DFT results

Within r2SCAN, Y2NiIrAl4 (Amm2, orthorhombic) is found to have a C44 of 43.1 GPa, a C55 of 63.0 GPa and a C66 of 99.4 GPa.

Within r2SCAN, Mo2CrFe3 (R-3m, rhombohedral) is found to have a modulus of the chromium nuclear quadrupole coupling e²Qq/h of 3.00 MHz, a max. NQR freq. (Cr) of 1.50 MHz, a V_zz(Fe) of -3.84 ×10²¹ V/m² and an EFG asymmetry parameter η at the Fe site of 0.09.

Mg3InGaO6 (R3m, rhombohedral) was studied in r2SCAN, where its C11 equals 232 GPa, its C12 equals 124 GPa, its C13 equals 101 GPa, its C33 equals 237 GPa, its C44 equals 58.5 GPa and its C14 equals -5.9 GPa.

Within r2SCAN, Mg4Pd2In (P6_3/mmc, hexagonal) is found to have a V_zz(In) of 14.4 ×10²¹ V/m², an EFG asymmetry parameter η at the In site of 0.00, a modulus of the indium nuclear quadrupole coupling e²Qq/h of 268 MHz and a max. NQR freq. (In) of 44.7 MHz.

Mg4Pt5In (P4/mmm) was studied in r2SCAN, where its average Bader volume of Mg equals 5.1 Å^3, its average Bader volume of Pt equals 24.8 Å^3 and its average Bader volume of In equals 14.3 Å^3.

CIF3 (Cmc21) was studied in HSE06+D3, where its density equals 3.028 g/cm³, its average nearest-neighbor distance ⟨d_NN⟩ equals 1.495 Å and its average distance from the I site to its first coordination shell equals 2.138 Å.

K3TlPu2S6 (C2/m, monoclinic) was studied in r2SCAN+rVV10, where its atomic volume equals 27 Å^3/atom.

Within r2SCAN, CaCu2Si (R-3m) is found to have an incompressibility of 74 GPa.